formula & space group & case & method & remark & result \\
\hline
Th$_{2}$O(PO$_{4}$)$_{2}$ (dithorium oxide phosphate) & Cmce & point defect N$_{O}$, Wyckoff site 16g, x = 0.17, y = 0.18, z = 0.42 & r2SCAN with HSE06 band edges & - & (2+/3+) triple donor level below the conduction band 6.47 eV; (-/0) acceptor level above the valence band 2.49 eV; (-/0) acceptor level below the conduction band 4.46 eV \\
4H-silicon carbide & - & point defect Cu$_{i}$ & HSE06 & - & (0/+) donor level below the conduction band 0.05 eV \\
CdZn3Se4 & P-43m & Cd vacancy & HSE06 & further charges may be stable & (0/2+) transition level below the conduction band 1.75 eV; (2-/0) transition level above the valence band 0.80 eV; (2-/0) transition level below the conduction band 1.30 eV \\
CdZn$_{4}$O$_{5}$ & I$\bar{4}$m2 & point defect Cr$_{Zn}$, atomic position 4e: 0, 0, 0.39 & r2SCAN with HSE06 band edges & further charges may be stable & (2+/3+) triple donor level below the conduction band 1.84 eV \\